{"compound": "Al3AsGa2P4", "space_group": "Imm2", "system": "-1.2% biaxial strain in the (010) plane", "method": "GGA-PBEsol", "lowest q = 0 optical phonon frequency ν_opt (minus sign if imaginary) [cm-1]": 74.32}
{"compound": "MgY3O (magnesium yttrium oxide)", "space_group": "Pmmm", "method": "HSE", "lowest q = 0 optical phonon frequency ν_opt (minus sign if imaginary) [cm-1]": 98.72}